First-principles data

Formula  Space group  Method  Remark  Total spin moment [μB per formula unit]
NaPdIn₂  P4/mmm  r²SCAN+rVV10  -  0.00
Bi₂S₃ (bismuth sulfide)  R3̄m  HSE06+D3  -  0.00
Mn₂WO₇  P1̄  r²SCAN+U+rVV10  the magnetic order is undecided  0.75
CsCl-type YZn  -  r2SCAN meta-GGA  -  0.00
K4Nb3SbO12  R3m  r2SCAN meta-GGA  -  0.00
Hg₂Br₂ClF  Cm  r²SCAN+rVV10  -  0.00
LaZn₂  Imma  r2SCAN meta-GGA  -  0.00
GdB3O6  P-1  r2SCAN meta-GGA  -  0.00
Mn₂CoRhAs₂  Pm  r2SCAN meta-GGA  -  6.68
Ti5O4N3  C2/m  r2SCAN meta-GGA  -  0.00
TiPtSi  F-43m  r2SCAN meta-GGA  -  0.00
Sr3SnBr4F4  P4mm  r²SCAN+rVV10  -  0.00
Ca2RuIrO6  C2/m  r2SCAN meta-GGA  -  0.00
Sc₅SeS₅  C2/m  r²SCAN+rVV10  -  0.00
Li₃Mg₂Mo₃O₈  I2₁3  r²SCAN+U  -  0.00
AuIn₃O₆  P1̄  r²SCAN+rVV10  -  0.00